First-principles data

PBE gives RuCo (space group R-3m, #166) (remark: not the ground state) a net moment per formula unit of 1.15 μB.
HSE06 gives Na3Mn2SbO6 (space group C2/m, #12) a net moment per formula unit of 0.00 μB.
r2SCAN+D4 predicts that Ti5Se8 (space group C2/m) (remark: the magnetic order is undecided) has a net moment per formula unit of 0.00 μB.
r²SCAN gives LaBN2 (space group R-3c, #167) a net moment per formula unit of 0.00 μB.
r²SCAN predicts that LiTa6C6F2 (space group Pmma, #51) has a net moment per formula unit of 0.00 μB.
r2SCAN+U gives olivine MgFeSiO4 a net moment per formula unit of 0.00 μB.
PBE gives Fe3Pt6NiAg2 (space group C2/m, #12) (remark: another spin order may be lower) a net moment per formula unit of 12.61 μB.
r²SCAN predicts that Mg2RuGe (space group P63/mmc) has a net moment per formula unit of 0.00 μB.
r²SCAN gives Y2Cr4Ge3C3 (space group C2/c, #15) a net moment per formula unit of 0.00 μB.
LDA predicts that MgFeB4 (space group P6/mmm, #191) (remark: another spin order may be lower) has a net moment per formula unit of 2.47 μB.
r²SCAN predicts that K3MoF6 (space group Fm-3m) has a net moment per formula unit of 3.0 μB.
r²SCAN predicts that Y3InAs4 (space group Pm-3m, #221) has a net moment per formula unit of 0.00 μB.
optB86b-vdW predicts that LiOH·H2O (space group C2/m) has a net moment per formula unit of 0.00 μB.
r2SCAN+rVV10 gives MgPtSn (space group F-43m) a net moment per formula unit of 0.00 μB.
r²SCAN gives ScRuIn (space group P-62m, #189) a net moment per formula unit of 0.00 μB.
r²SCAN gives Pt2CuAg (space group R-3m, #166) a net moment per formula unit of 0.00 μB.